Calculated properties

Calculations on CsKMnCl4Br2 (I-4m2) with WC (remark: another spin order may be lower) yield a total spin moment of 3.00 μB/formula unit.

With r²SCAN, we obtain for V6W3Mo (P21/m) a magnetic moment per formula unit of 1.40 μB.

With r2SCAN+rVV10, we obtain for ScSbTe3 (#62) a total magnetic moment of 0.00 μB per formula unit.

Calculations on Mg3Mn2C5N10 (#12) with r2SCAN+rVV10 yield a net magnetic moment of 0.00 μB/formula unit.

With r²SCAN, we obtain for ZnCdRh2 (#225) a net moment of 0.00 μB/formula unit.

With revTPSS, we obtain for NiAs-type NiS (remark: in its own antiferromagnetic order) a total magnetic moment of 0.00 μB/formula unit.

With vdW-DF-cx, we obtain for Zn2Mg6Ba (#123) a magnetic moment per formula unit of 0.00 μB.

With r²SCAN, we obtain for NpAl4 (Imma) a total magnetic moment of 0.00 μB per formula unit.

Calculations on LiLa2DyS5 (Cmc21) with GGA-PBE (remark: 4f moments left out) yield a total magnetic moment of 0.00 μB/formula unit.

With r2SCAN+rVV10, we obtain for Al2MgGe4As2Te2 (#164) a total spin moment of 0.00 μB per formula unit.

Calculations on Sn3Ti2O10 (#35) with r²SCAN yield a net magnetic moment of 0.00 μB/formula unit.

Calculations on KMn2FeO6 (C2/m) with r2SCAN+U (remark: the magnetic order is undecided) yield a total magnetic moment of 1.0 μB/formula unit.

Calculations on MgTlLiNaSbSe4 (#186) with r²SCAN yield a net moment per formula unit of 0.00 μB.

With r²SCAN, we obtain for Sn3NaP3 (#26) a total magnetization of 0.00 μB per formula unit.

With r2SCANh, we obtain for La8Ti7IrNb7WO48 (P1) a magnetic moment of 0.00 μB per formula unit.

With r2SCAN+U, we obtain for V7TiO12 (#1) a magnetic moment of 0.00 μB per formula unit.

Calculations on ZnNiC4N4 (#132) with r²SCAN yield a net magnetic moment of 0.00 μB/formula unit.

With r2SCAN+rVV10, we obtain for NbHgBr6 (#12) a total spin moment of 0.00 μB per formula unit.

With r²SCAN, we obtain for TcOsLaO6 (#149) a total magnetic moment of 0.00 μB per formula unit.

Calculations on Cu2PdGeO5 (P-1) with r2SCAN+U yield a net magnetic moment of 0.00 μB per formula unit.

With r2SCAN+D4, we obtain for GaGe2As3 (#160) a total magnetic moment per formula unit of 0.00 μB.

Calculations on PdRb2Se6 (#81) with r2SCAN+rVV10 yield a M_tot per f.u. of 0.00 μ_B.

Calculations on Dy2Eu3Si3 (#123) with r²SCAN (remark: 4f moments left out; the magnetic order is undecided) yield a total spin moment per formula unit of 0.00 μB.

With r2SCAN+rVV10, we obtain for CsSrBr2Cl (P42/mcm) a magnetic moment of 0.00 μB per formula unit.

With r2SCAN+rVV10, we obtain for C32H28N4NiO8 (#2) a magnetic moment of 2.00 μB per formula unit.

With HSE06, we obtain for Ag4CoY5 (#123) (remark: other calculations of this phase find no net moment) a total magnetization of 1.10 μB per formula unit.

With GGA-PBEsol, we obtain for Ni2UGe2 (#139) (remark: not the ground state; doubtful) a net magnetic moment of 1.75 μB/formula unit.

With r2SCAN+rVV10, we obtain for GaHgSbTe (#160) a total spin moment per formula unit of 0.00 μB.

With r2SCAN+U, we obtain for Rh2CuAgO4 (#164) a total magnetic moment per formula unit of 0.00 μB.

Calculations on In2SrO4 (#227) with r²SCAN yield a magnetic moment of 0.00 μB per formula unit.

With RPBE, we obtain for Co3MoGe4 (#146) (remark: another spin order may be lower) a M_tot per f.u. of 0.92 μ_B.

Calculations on AgHg (P-3m1) with r²SCAN yield a magnetic moment of 0.00 μB/formula unit.